Simulation summary

Q: What does PBEsol+DMFT give for Fe$_2$PdPtTe$_8$ in C2/m, No. 12?
A: The electronic heat capacity coefficient γ is 46.26 mJ/(mol K²).

Task: estimate the r2SCAN result for SrAgGe2 in Pnma.
Answer: energy above hull 20 meV/atom, cohesive energy 3.54 eV/atom, states at Fermi level 0.26 per eV per atom, unenhanced Sommerfeld coefficient 2.44 mJ/(mol K²) and density 6.13 g/cm³